First-principles data

Fe3Rh2Ga intermetallic (#164), (01-12) facet
functional: r2SCAN
adsorption energy E_ads of O at the r2SCAN level: -1.16 eV